DFT results

| compound | symmetry | theory | remark | most imaginary phonon frequency [cm-1] | highest phonon frequency [cm-1] |
|---|---|---|---|---|---|
| Ba4P2O | Cmce | r2SCAN+rVV10 | has imaginary modes | -16 | 397 |